When Sn5GeSi2C2 (Cm) is calculated with DFT (PBEsol), the unit cell volume is 442.7 Å³ and the number of formula units Z is 2.
When Cs2Ni3C14Te4 (P6/m) is calculated with r2SCAN meta-GGA, the cell volume V is 428.9 Å³ and the number of atoms in the cell is 23.
When magnesium zinc oxide (MgZnO2) (Pm) is calculated with SevenNet-0 (machine-learned potential), the cell volume V is 206.2 Å³ and the number of formula units Z is 4.
We ran r2SCAN meta-GGA on iridium gallium boride (Ir6Ga2B) (Fm-3m) and found that its conventional cell volume is 492.5 Å³, its number of formula units Z is 4 and its volume per atom is 13.68 Å³.
When lanthanum gold germanide (LaAuGe) (P-6m2) is calculated with r2SCAN meta-GGA, the unit cell volume is 72.27 Å³ and the number of atoms in the cell is 3.
We ran r2SCAN meta-GGA on barium thallium telluride (BaTl2Te4) (P4/nbm) and found that its unit cell volume is 550.5 Å³, its number of atoms in the cell is 14 and its volume per atom is 39.32 Å³.
When Cs2ThI4Br2 (C2/m) is calculated with DFT (PBEsol), the unit cell volume (18 atoms) is 791.3 Å³.
When RhAu2Zn3 intermetallic (P4/mmm) is calculated with SOGGA, the unit cell volume (6 atoms) is 86.44 Å³ and the volume per atom is 14.41 Å³.
When C4F4S3 (P-1) is calculated with PBEsol+D3(BJ), the volume of the unit cell is 318.9 Å³, the number of atoms in the cell is 22 and the volume per atom is 14.50 Å³.
We ran PET-OMat-S (machine-learned potential) on Pb4Sn4S4Te3Se (Cm) (remark: doubtful: the cells may differ in a second way, such as a distortion that only some of them made, so their differences needn't come from the stated change) and found that its cell volume V is 946.8 Å³ and its number of atoms in the cell is 32.
When TiIn3 (I4/mmm) is calculated with PET-OMat-S (machine-learned potential), the cell volume V (Z = 2) is 172.8 Å³.
We ran HSE06 hybrid DFT on MnCu (P4/mmm) and found that its unit cell volume (2 atoms) is 28.35 Å³.